When WRu2 (#12) is calculated with r2SCAN, the nearest neighbours (W–Ru) is 2.61 Å.
When Sc2Ti3O9 (#36) is calculated with r2SCAN, the shear modulus is 71 GPa and the Young's modulus is 188 GPa.
We ran r2SCAN+rVV10 on substitutional O on the N site (O(N)) (next to 4 Ga) in In3Ga2N5 (#119) (site fraction 1/25) and found that its calculated widest gap near the Fermi level is 0.319 eV and its calculated gap between filled and empty levels is 0.000 eV.
We ran r2SCAN on La4Ge3 (#220) and found that its mean energy of a set of vacancies is 2.48 eV.
We ran r2SCAN with HSE06 band edges on substitutional Cl on the S site (Cl(S)) in BiAl2S4 (#126) (remark: further charges may be stable) and found that its zero phonon line (hole capture at charge -1) is 2.45 eV, its relaxation energy (hole capture at charge -1) is 1.23 eV, its mean phonon energy (hole capture at charge -1) is 20 meV, its lower bound on the Huang Rhys factor (hole capture at charge -1) is 61.5, its classical barrier to nonradiative capture (hole capture at charge -1) is 0.30 eV and its emission peak if radiative (hole capture at charge -1) is 1.22 eV.
When RbAuPaSe3 (Cmcm) is calculated with r2SCAN+rVV10, the formation energy is -1.28 eV per atom.
We ran r2SCAN on bismuth tungsten oxide (#12) and found that its mean Bader basin volume (Bi) is 17.8 Å³, its mean Bader basin volume (W) is 8.9 Å³ and its mean Bader basin volume (O) is 13.3 Å³.
When NiAuO2 (#166) is calculated with r2SCAN+U, the mean Bader basin volume (Ni) is 7.9 Å³, the mean Bader basin volume (Au) is 17.9 Å³ and the mean Bader basin volume (O) is 10.2 Å³.
When ZrNb2Mo (#71) is calculated with r2SCAN, the quadrupole coupling size (Nb) is 9.97 MHz, the highest NQR line (Nb) is 1.53 MHz, the field gradient Vzz (Mo) is 2.98 ×10²¹ V/m², the field gradient's asymmetry (Mo) is 0.57, the quadrupole coupling size (Mo) is 1.59 MHz and the highest NQR line (Mo) is 0.451 MHz.
We ran r2SCAN on Y5Rh2In4 (#55) and found that its resistivity times mean free path along worst axis is 40.3 ×10⁻¹⁶ Ω m².
When the 119Sn Mössbauer spectrum of Mg4Sn5 (#139) is calculated with r2SCAN, the mean isomer shift against CaSnO3 or SnO2 is 2.64 mm/s.
We ran r2SCAN on Nb3W (#225) and found that its interband ε2 (3 eV) is 21 and its interband ε2 (5 eV) is 24.
When the (001) surface of Y2NiPt3Ge4 (P-4m2) (ending in half a plane of Pt over Y and, on the other side, ending in half a plane of Pt over 2 Ge) is calculated with r2SCAN, the mean surface energy is 1.49 J/m² and the mean tensile surface stress averaged over directions is 1.7 N/m.
We ran r2SCAN with HSE06 band edges on a Se antisite on the S site (Se(S)) in Sc2Se2S (#12) (under the most favorable growth conditions for the defect) and found that its formation energy with Fermi level at valence band top (charge 0) is -0.01 eV.
We ran PBE0 on a vacancy of Si next to interstitial H in HfSiO4 (I41/amd) (remark: the host may rearrange around v_Si–H_i(+1); the host may rearrange around v_Si–H_i(0)) and found that its transition level above valence band (+1/0) is 2.52 eV.
We ran r2SCAN with HSE06 band edges on interstitial Ge (Ge(i)) in Ca4GeP4 (#137) (remark: further charges may be stable) and found that its transition level above valence band (+4/+3) is 0.32 eV, its transition level below conduction band (+4/+3) is 0.49 eV, its transition level above valence band (+3/+2) is 0.57 eV, its transition level below conduction band (+3/+2) is 0.23 eV, its transition level above valence band (+2/+1) is 0.70 eV and its transition level below conduction band (+2/+1) is 0.11 eV.
When PbSnSSe (R3m) (-3% biaxial strain in the (0001) plane, other dimensions held) is calculated with r2SCAN, the mean in-plane stress, positive in tension is -4.144 GPa.
We ran r2SCAN on ZnTiBr6 (#148) and found that its volume is 26.4 Å³ per atom.
We ran r2SCAN on Pd8AgAs2 (#12) and found that its electrons per atom (filled shells, Pd 4d) is 9.3, its band centre from the Fermi level (filled shells, Pd 4d) is -2.69 eV, its electrons per atom (filled shells, Ag 4d) is 9.8, its band centre from the Fermi level (filled shells, Ag 4d) is -4.10 eV, its electrons per atom (filled shells, As 4s) is 1.6 and its band centre from the Fermi level (filled shells, As 4s) is -12.38 eV.
When Zr2VAl3 (R-3m) is calculated with r2SCAN, the lattice constant a is 5.309 Å, the lattice constant c is 13.06 Å, the density is 4.912 g/cm³, the mean distance to the nearest neighbour is 2.802 Å, the shortest distance from V to its first shell of neighbours is 2.662 Å and the longest distance from V to its first shell of neighbours is 2.662 Å.
We ran HSE06+D3 on a two-dimensional crystal of TiSn3S3Se5 (#6) (layer number N = 1) and found that its cleavage energy is 0.22 J/m².
We ran r2SCAN+rVV10 on BaSrAsCl (#160) and found that its distance to the next valence band is 0.00 eV.
We ran r2SCAN on PdPtGe2 (#26) and found that its resistivity times mean free path along worst axis is 21.9 ×10⁻¹⁶ Ω m².
When substitutional I on the Te site (I(Te)) in skutterudite Co2Ge3Te3 (#148) (18f (0.02, 0.18, 0.33), growth conditions giving the lowest defect formation energy) is calculated with r2SCAN with HSE06 band edges (remark: further charges may be stable), the formation energy with Fermi level at valence band top (charge +1) is 1.07 eV and the formation energy with Fermi level at valence band top (charge 0) is 2.15 eV.
We ran r2SCAN on Ni7PdSi8 (#2) (300 K) and found that its median free path (heat carriers) is 49 nm, its median speed (heat carriers) is 3.8 km/s and its median lifetime (heat carriers) is 11 ps.
We ran r2SCAN+rVV10 on C10H10N4O3 (C2) and found that its energy above hull is 257 meV/atom, its cohesive energy is 4.96 eV/atom and its density is 1.61 g/cm³.
We ran optB86b-vdW on Sn2ZrSSe5 (P3m1) and found that its mean electron effective mass is 0.43 electron masses.
When PtSeS (#12) is calculated with r2SCAN+rVV10, the highest phonon frequency is 348 cm-1, the mean phonon frequency is 209 cm-1, the Debye temperature of the mean phonon frequency is 400 K, the widest phonon gap is 44 cm-1, the zero point energy is 38.8 meV/atom and the isochoric specific heat at 298 K is 0.222 J/(g K).
When NaAlTe2 (P-4m2) is calculated with PBEsol, the lowest optical phonon at the zone centre (negative if imaginary) is 43.84 cm⁻¹.
When Ca2ZnNi2 (#71) (+1.6% biaxial strain parallel to (100)) is calculated with HSE06 (remark: without LO-TO splitting), the highest zone-center phonon frequency is 205 cm⁻¹.
When In2Sn2IBr5 (#8) is calculated with HSE06, the formation energy is -0.77 eV per atom.
We ran r2SCAN on LaRh3In2 (#191) and found that its field gradient Vzz (La) is 15.9 ×10²¹ V/m², its field gradient's asymmetry (La) is 0.00, its quadrupole coupling size (La) is 79.3 MHz, its highest NQR line (La) is 17.0 MHz, its field gradient Vzz (Rh) is -14.2 ×10²¹ V/m² and its field gradient's asymmetry (Rh) is 0.70.